{"compound": "triclinic Pb₂HgCrO₆ (0 1 1)", "space_group": "P1̄", "system": "terminated by Pb (out of PbO), with O (out of PbO) and Hg beneath", "method": "r²SCAN+rVV10", "theoretical gap at face [eV]": 1.98}
{"compound": "tetragonal Sr₂Ca₂As₂O (1 1 6)", "space_group": "I4/mmm", "system": "terminated by a half-occupied layer of Ca, with As beneath", "method": "r²SCAN+rVV10", "theoretical gap at face [eV]": 1.07}
{"compound": "hexagonal potassium hexafluorosilicate (112̄0)", "system": "terminated by 2 F, with K₂SiF₂ beneath", "method": "r2SCAN", "theoretical gap at face [eV]": 7.63}
{"compound": "orthorhombic magnesium tetraboride (1 0 0)", "space_group": "Pnma", "system": "MgB-terminated, with 2 B beneath", "method": "r2SCAN", "theoretical gap at face [eV]": 0.00}
{"compound": "orthorhombic potassium monophosphide (0 1 1)", "space_group": "P2₁2₁2₁", "system": "K-terminated, with K and K beneath", "method": "r²SCAN+rVV10", "theoretical gap at face [eV]": 0.98}
{"compound": "MgAlCrO4", "space_group": "Imma", "system": "(013) surface, ending in half a plane of Cr over 2 O", "method": "r²SCAN+U", "theoretical gap at face [eV]": 1.01}
{"compound": "tetragonal Mg₂ZnN₂ (1 1 0)", "space_group": "I4/mmm", "system": "Mg₂ZnN₂-terminated, with Mg₂ZnN₂ beneath", "method": "r2SCAN", "theoretical gap at face [eV]": 0.74}
{"compound": "rhombohedral CaZn(CO₃)₂ (0001)", "space_group": "R3̄", "system": "terminated by a half-occupied layer of Zn, with CO₃ beneath", "method": "r2SCAN", "theoretical gap at face [eV]": 4.66}